Simulation summary

| Crystal | Symmetry | Case | Theory | Result |
|---|---|---|---|---|
| AuK4RbSb2 | R-3m | - | SevenNet-0+D3(BJ) (machine-learned potential) | lowest optical phonon at the zone centre (negative if imaginary) 36.51 cm⁻¹ |
| Cu2LiSbS4 | I-42m | - | HSE06 | lowest optical phonon at the zone centre (negative if imaginary) 77.23 cm⁻¹ |
| RuPSe | P21/c | +0.75% biaxial strain in the (001) plane | PET-OMat-S (machine-learned potential) | lowest optical phonon at the zone centre (negative if imaginary) 126.0 cm⁻¹ |
| Ba3SSe2 | Immm | - | r2SCAN | lowest optical phonon at the zone centre (negative if imaginary) 68.40 cm⁻¹; mean lattice thermal conductivity at 300 K 4.824 W/(m K); mean lattice thermal conductivity at 300 K with a single isotope of each element 4.872 W/(m K) |